{"formula": "D8m pentatungsten trisilicide", "case": "dilute Mn impurity", "xc": "r²SCAN", "remark": "it replaces W", "ΔH_sol at saturation [eV]": -0.07, "ΔV on adding the solute [Å³ per solute atom]": -3.4, "magnetic moment of the solute atom [μ_B]": 2.7}
{"formula": "MnCu7", "sg": "Fm-3m", "case": "dilute Sn impurity", "xc": "r²SCAN", "remark": "it replaces Mn", "ΔH_sol at saturation [eV]": 0.21, "ΔV on adding the solute [Å³ per solute atom]": 7.0}
{"formula": "MnP-type palladium monosilicide", "case": "dilute P impurity", "xc": "r²SCAN", "remark": "it replaces Si", "ΔH_sol at saturation [eV]": 0.92, "ΔV on adding the solute [Å³ per solute atom]": 0.1}
{"formula": "eta-AuSn4", "sg": "Ccce", "case": "dilute Rh solute", "xc": "r²SCAN", "remark": "it replaces Au", "ΔH_sol at saturation [eV]": -0.34, "ΔV on adding the solute [Å³ per solute atom]": -10.9}
{"formula": "SrIn4", "sg": "I4/mmm", "case": "dilute Mn impurity", "xc": "r²SCAN", "ΔH_sol at saturation [eV]": 0.27}
{"formula": "Nb3VS6", "sg": "P6_322", "case": "dilute Sc impurity", "xc": "r²SCAN", "remark": "it replaces V", "ΔH_sol at saturation [eV]": 0.25, "ΔV on adding the solute [Å³ per solute atom]": 7.8}
{"formula": "ScB9N", "sg": "R-3m", "case": "dilute Cu impurity", "xc": "r²SCAN", "remark": "it replaces Sc", "ΔH_sol at saturation [eV]": 0.06, "ΔV on adding the solute [Å³ per solute atom]": -0.2}
{"formula": "YCu2", "sg": "Imma", "case": "dilute Sn impurity", "xc": "r²SCAN", "remark": "it replaces Cu", "ΔH_sol at saturation [eV]": 0.80, "ΔV on adding the solute [Å³ per solute atom]": 12.0}